{"formula": "La4PdTe3", "sg": "P2/c", "xc": "r²SCAN+rVV10", "Vzz(Pd) [×10²¹ V/m²]": 12.7, "EFG asymmetry parameter η at the Pd site": 0.06, "unsigned quadrupole coupling constant (QCC) of Pd [MHz]": 203, "highest-frequency Pd NQR line [MHz]": 60.8}
{"formula": "MoMnIr6", "sg": "P4/mmm", "xc": "r2SCAN meta-GGA", "Vzz(Mo) [×10²¹ V/m²]": -1.26, "EFG asymmetry parameter η at the Mo site": 0.00, "unsigned quadrupole coupling constant (QCC) of Mo [MHz]": 0.671, "highest-frequency Mo NQR line [MHz]": 0.201, "Vzz(Mn) [×10²¹ V/m²]": -1.08, "EFG asymmetry parameter η at the Mn site": 0.00}
{"formula": "NaSbF6", "sg": "Fm-3m", "xc": "r2SCAN meta-GGA", "Vzz(Na) [×10²¹ V/m²]": 0.00, "Vzz(Sb) [×10²¹ V/m²]": 0.00, "Vzz(F) [×10²¹ V/m²]": 15.9, "EFG asymmetry parameter η at the F site": 0.00}
{"formula": "VOBr2", "sg": "Immm", "xc": "r²SCAN+U+rVV10", "Vzz(V) [×10²¹ V/m²]": -9.72, "EFG asymmetry parameter η at the V site": 0.04, "unsigned quadrupole coupling constant (QCC) of V [MHz]": 12.2, "highest-frequency V NQR line [MHz]": 2.62, "Vzz(O) [×10²¹ V/m²]": -0.75, "EFG asymmetry parameter η at the O site": 0.07}